DFT results

We ran r2SCAN + SOC on holes in KYS2 (R-3m) and found that its peak thermoelectric power factor per relaxation time at 300 K is 9.0 ×10¹⁰ W/(m K² s), its peak thermoelectric power factor per relaxation time at 600 K is 23 ×10¹⁰ W/(m K² s) and its peak thermoelectric power factor per relaxation time at 900 K is 44 ×10¹⁰ W/(m K² s). We ran r2SCAN + SOC on holes in CdSeO4 (Pmn21) and found that its peak thermoelectric power factor per relaxation time at 300 K is 25 ×10¹⁰ W/(m K² s), its peak thermoelectric power factor per relaxation time at 600 K is 37 ×10¹⁰ W/(m K² s) and its peak thermoelectric power factor per relaxation time at 900 K is 40 ×10¹⁰ W/(m K² s). We ran HSE06 + SOC on electrons in the conduction band of Na4B2O5 (C2/c) and found that its peak thermoelectric power factor per relaxation time at 300 K is 3.0 ×10¹⁰ W/(m K² s), its peak thermoelectric power factor per relaxation time at 600 K is 8.5 ×10¹⁰ W/(m K² s) and its peak thermoelectric power factor per relaxation time at 900 K is 15 ×10¹⁰ W/(m K² s). When free holes in scandium sesquioxide (R-3c) is calculated with HSE06 + SOC, the peak thermoelectric power factor per relaxation time at 300 K is 25 ×10¹⁰ W/(m K² s), the peak thermoelectric power factor per relaxation time at 600 K is 42 ×10¹⁰ W/(m K² s) and the peak thermoelectric power factor per relaxation time at 900 K is 44 ×10¹⁰ W/(m K² s). We ran HSE06 + SOC on electrons in InBF4 (Pmn21) and found that its peak thermoelectric power factor per relaxation time at 300 K is 14 ×10¹⁰ W/(m K² s), its peak thermoelectric power factor per relaxation time at 600 K is 38 ×10¹⁰ W/(m K² s) and its peak thermoelectric power factor per relaxation time at 900 K is 60 ×10¹⁰ W/(m K² s). We ran HSE06 + SOC on free holes in η-Ta2N3 (Pnma) and found that its peak thermoelectric power factor per relaxation time at 300 K is 0.62 ×10¹⁰ W/(m K² s), its peak thermoelectric power factor per relaxation time at 600 K is 2.1 ×10¹⁰ W/(m K² s) and its peak thermoelectric power factor per relaxation time at 900 K is 4.5 ×10¹⁰ W/(m K² s). We ran HSE06 + SOC on electrons in the conduction band of BaAu2SnSe3S (P1) and found that its peak relaxation-time-normalized power factor at 300 K with S at least 100 μV K⁻¹ in absolute value is 4.3 ×10¹⁰ W/(m K² s). We ran HSE06 + SOC on free holes in BaYGaS4 (P2_1/m) and found that its peak thermoelectric power factor per relaxation time at 300 K is 10 ×10¹⁰ W/(m K² s), its peak thermoelectric power factor per relaxation time at 600 K is 21 ×10¹⁰ W/(m K² s) and its peak thermoelectric power factor per relaxation time at 900 K is 29 ×10¹⁰ W/(m K² s). When electrons in the conduction band of SrAg2SiSe2S2 (C2) is calculated with HSE06 + SOC, the peak relaxation-time-normalized power factor at 600 K with S at least 100 μV K⁻¹ in absolute value is 5.9 ×10¹⁰ W/(m K² s) and the peak relaxation-time-normalized power factor at 900 K with S at least 100 μV K⁻¹ in absolute value is 12 ×10¹⁰ W/(m K² s). We ran r2SCAN + SOC on holes in CuScHfS4 (Imma) (remark: The undoped crystal's own electrons and holes change the coefficient by 10 μV/K or more up to 10¹⁸ per cm³ at 300 K, up to 10¹⁹ at 600 K and up to 10²⁰ at 900 K, and the second set's often at heavier doping and lower temperature too. Those values, of which some even have their sign reversed, hang on the gap, and on giving electrons and holes the same relaxation time. r2SCAN usually makes a gap too narrow. HSE06 gives these bands a gap of 0.89 eV) and found that its peak thermoelectric power factor per relaxation time at 300 K is 11 ×10¹⁰ W/(m K² s), its peak thermoelectric power factor per relaxation time at 600 K is 30 ×10¹⁰ W/(m K² s) and its peak thermoelectric power factor per relaxation time at 900 K is 46 ×10¹⁰ W/(m K² s). We ran r2SCAN + SOC on electrons in the conduction band of anhydrous calcium sulfate (P6_222) and found that its peak thermoelectric power factor per relaxation time at 300 K is 3.3 ×10¹⁰ W/(m K² s), its peak thermoelectric power factor per relaxation time at 600 K is 9.0 ×10¹⁰ W/(m K² s) and its peak thermoelectric power factor per relaxation time at 900 K is 16 ×10¹⁰ W/(m K² s). We ran r2SCAN + SOC on holes in BaI2 (P-62m) and found that its peak thermoelectric power factor per relaxation time at 300 K is 10 ×10¹⁰ W/(m K² s), its peak thermoelectric power factor per relaxation time at 600 K is 18 ×10¹⁰ W/(m K² s) and its peak thermoelectric power factor per relaxation time at 900 K is 21 ×10¹⁰ W/(m K² s). When free holes in germanium(II) sulfide (P2_1/m) is calculated with HSE06 + SOC, the peak thermoelectric power factor per relaxation time at 300 K is 15 ×10¹⁰ W/(m K² s), the peak thermoelectric power factor per relaxation time at 600 K is 45 ×10¹⁰ W/(m K² s) and the peak thermoelectric power factor per relaxation time at 900 K is 77 ×10¹⁰ W/(m K² s). When free holes in BaPdF4 (I4/mcm) is calculated with r2SCAN + SOC (remark: The undoped crystal's own electrons and holes change the coefficient by 10 μV/K or more up to 10¹⁸ per cm³ at 900 K, and the second set's often at heavier doping and lower temperature too. Those values hang on the gap, and on giving electrons and holes the same relaxation time. r2SCAN usually makes a gap too narrow. HSE06 gives these bands a gap of 3.75 eV; The holes are so heavy that they may hop rather than move in bands, which the calculation assumes), the peak thermoelectric power factor per relaxation time at 300 K is 7.3 ×10¹⁰ W/(m K² s), the peak thermoelectric power factor per relaxation time at 600 K is 4.7 ×10¹⁰ W/(m K² s) and the peak thermoelectric power factor per relaxation time at 900 K is 3.3 ×10¹⁰ W/(m K² s). When electrons in the conduction band of tribarium tungstate (C2/m) is calculated with r2SCAN + SOC, the peak relaxation-time-normalized power factor at 300 K with S at least 100 μV K⁻¹ in absolute value is 5.5 ×10¹⁰ W/(m K² s). We ran HSE06 + SOC on holes in SrLaGa3O7 (Cmm2) and found that its peak thermoelectric power factor per relaxation time at 300 K is 6.9 ×10¹⁰ W/(m K² s) and its peak thermoelectric power factor per relaxation time at 600 K is 11 ×10¹⁰ W/(m K² s). We ran HSE06 + SOC on electrons in the conduction band of Y3Au3Sb4 (I-43d) and found that its peak relaxation-time-normalized power factor at 300 K with S at least 100 μV K⁻¹ in absolute value is 8.2 ×10¹⁰ W/(m K² s). When electrons in BaSn2S3 (P21/m) is calculated with r2SCAN + SOC, the peak thermoelectric power factor per relaxation time at 300 K is 7.9 ×10¹⁰ W/(m K² s), the peak thermoelectric power factor per relaxation time at 600 K is 12 ×10¹⁰ W/(m K² s) and the peak thermoelectric power factor per relaxation time at 900 K is 15 ×10¹⁰ W/(m K² s). We ran HSE06 + SOC on free holes in BiSbF8 (P2_1/m) and found that its peak thermoelectric power factor per relaxation time at 300 K is 9.7 ×10¹⁰ W/(m K² s), its peak thermoelectric power factor per relaxation time at 600 K is 17 ×10¹⁰ W/(m K² s) and its peak thermoelectric power factor per relaxation time at 900 K is 21 ×10¹⁰ W/(m K² s). We ran r2SCAN + SOC on electrons in the conduction band of Cu2BeGeTe4 (I-4) (remark: The undoped crystal's own electrons and holes change the coefficient by 10 μV/K or more up to 10¹⁹ per cm³ at 300 K, up to 10¹⁹ at 600 K and up to 10²⁰ at 900 K, and the second set's often at heavier doping and lower temperature too. Those values hang on the gap, and on giving electrons and holes the same relaxation time. r2SCAN usually makes a gap too narrow. HSE06 gives these bands a gap of 0.52 eV) and found that its peak thermoelectric power factor per relaxation time at 300 K is 4.2 ×10¹⁰ W/(m K² s), its peak thermoelectric power factor per relaxation time at 600 K is 15 ×10¹⁰ W/(m K² s) and its peak thermoelectric power factor per relaxation time at 900 K is 26 ×10¹⁰ W/(m K² s). We ran HSE06 + SOC on electrons in the conduction band of yttrium(III) nitride (P6_3/mmc) and found that its peak thermoelectric power factor per relaxation time at 300 K is 5.8 ×10¹⁰ W/(m K² s), its peak thermoelectric power factor per relaxation time at 600 K is 16 ×10¹⁰ W/(m K² s) and its peak thermoelectric power factor per relaxation time at 900 K is 29 ×10¹⁰ W/(m K² s). We ran r2SCAN + SOC on electrons in the conduction band of yttrium disulfide (C2/m) and found that its peak relaxation-time-normalized power factor at 300 K with S at least 100 μV K⁻¹ in absolute value is 4.0 ×10¹⁰ W/(m K² s). When electrons in Mg(BF4)2 (C2/m) is calculated with r2SCAN + SOC, the peak thermoelectric power factor per relaxation time at 300 K is 3.3 ×10¹⁰ W/(m K² s), the peak thermoelectric power factor per relaxation time at 600 K is 9.3 ×10¹⁰ W/(m K² s) and the peak thermoelectric power factor per relaxation time at 900 K is 17 ×10¹⁰ W/(m K² s). When free holes in AgCd2AlS4 (I-42m) is calculated with r2SCAN + SOC, the peak thermoelectric power factor per relaxation time at 300 K is 29 ×10¹⁰ W/(m K² s), the peak thermoelectric power factor per relaxation time at 600 K is 41 ×10¹⁰ W/(m K² s) and the peak thermoelectric power factor per relaxation time at 900 K is 44 ×10¹⁰ W/(m K² s).